Simulation summary

[r2SCAN with HSE06 band edges] rhombohedral samarium oxyfluoride (space group R-3m, No. 166), Sm_i: ZPL (h⁺ capture at q = +2) = 3.73 eV, reorganization energy for hole capture by the q = +2 defect = 0.87 eV, average vibrational quantum for hole capture by a center of charge +2 = 57 meV, lower limit on the Huang–Rhys factor for hole capture by a center of charge +2 = 15.2, classical activation energy for non-radiative capture of a hole by the defect with charge +2 = 2.37 eV, free-to-bound emission peak (radiative hole capture, initial q = +2) = 2.87 eV
[r2SCAN with HSE06 band edges] monoclinic V2WO8 (space group Cm, No. 8), interstitial vanadium (remark: further charges may be stable): ZPL (h⁺ capture at q = +4) = 2.24 eV, reorganization energy for hole capture by the q = +4 defect = 0.95 eV, average vibrational quantum for hole capture by a center of charge +4 = 72 meV, lower limit on the Huang–Rhys factor for hole capture by a center of charge +4 = 13.2, classical activation energy for non-radiative capture of a hole by the defect with charge +4 = 0.44 eV, free-to-bound emission peak (radiative hole capture, initial q = +4) = 1.29 eV
[r2SCAN with HSE06 band edges] orthorhombic Ba2SrO3 (space group Immm, No. 71), Va_Sr (remark: further charges may be stable): zero-phonon line (ZPL) for electron capture at q = -1 = 2.66 eV, Franck–Condon shift for electron capture at charge -1 = 0.57 eV, average phonon energy ⟨ħω⟩ for electron trapping at a defect of charge -1 = 35 meV, Huang–Rhys factor (lower bound) for electron capture in the -1 charge state = 16.1, classical NMP barrier (e⁻ capture, initial charge state -1) = 1.92 eV, Eem (radiative e⁻ capture, initial charge -1) = 2.09 eV
[r2SCAN with HSE06 band edges] monoclinic Mg5ZnO6 (space group C2/m, No. 12), Va_Mg, Wyckoff position 4g (0, 0.33, 0) (remark: further charges may be stable): zero-phonon line (ZPL) for electron capture at q = -1 = 3.84 eV, Franck–Condon shift for electron capture at charge -1 = 0.88 eV, average phonon energy ⟨ħω⟩ for electron trapping at a defect of charge -1 = 73 meV, Huang–Rhys factor (lower bound) for electron capture in the -1 charge state = 12.0, classical NMP barrier (e⁻ capture, initial charge state -1) = 2.48 eV, Eem (radiative e⁻ capture, initial charge -1) = 2.96 eV
[r2SCAN with HSE06 band edges] rhombohedral SrCaNF (space group R3m, No. 160), O_F (remark: further charges may be stable): zero-phonon line (ZPL) for electron capture at q = 0 = 2.19 eV, Franck–Condon shift for electron capture at charge 0 = 0.52 eV, average phonon energy ⟨ħω⟩ for electron trapping at a defect of charge 0 = 42 meV, Huang–Rhys factor (lower bound) for electron capture in the 0 charge state = 12.3, classical NMP barrier (e⁻ capture, initial charge state 0) = 1.33 eV, Eem (radiative e⁻ capture, initial charge 0) = 1.67 eV
[r2SCAN with HSE06 band edges] beta-Ga2O3 (space group C2/m), Fe on Ga's site, site 4i at 0.34 0 0.19: zero-phonon line (ZPL) for electron capture at q = +2 = 3.37 eV, Franck–Condon shift for electron capture at charge +2 = 0.62 eV, average phonon energy ⟨ħω⟩ for electron trapping at a defect of charge +2 = 70 meV, Huang–Rhys factor (lower bound) for electron capture in the +2 charge state = 8.8, classical NMP barrier (e⁻ capture, initial charge state +2) = 3.04 eV, Eem (radiative e⁻ capture, initial charge +2) = 2.75 eV
[r2SCAN with HSE06 band edges] orthorhombic perovskite strontium stannate (space group Pnma, No. 62), Li_Sr: zero-phonon line (ZPL) for electron capture at q = 0 = 2.78 eV, Franck–Condon shift for electron capture at charge 0 = 0.95 eV, average phonon energy ⟨ħω⟩ for electron trapping at a defect of charge 0 = 51 meV, Huang–Rhys factor (lower bound) for electron capture in the 0 charge state = 18.8, classical NMP barrier (e⁻ capture, initial charge state 0) = 0.88 eV, Eem (radiative e⁻ capture, initial charge 0) = 1.83 eV
[r2SCAN with HSE06 band edges] monoclinic Sr2YAg5S6 (space group C2/m, No. 12), Zr_Y (remark: further charges may be stable): ZPL (h⁺ capture at q = 0) = 1.56 eV, reorganization energy for hole capture by the q = 0 defect = 0.38 eV, average vibrational quantum for hole capture by a center of charge 0 = 29 meV, lower limit on the Huang–Rhys factor for hole capture by a center of charge 0 = 13.0, classical activation energy for non-radiative capture of a hole by the defect with charge 0 = 0.91 eV, free-to-bound emission peak (radiative hole capture, initial q = 0) = 1.18 eV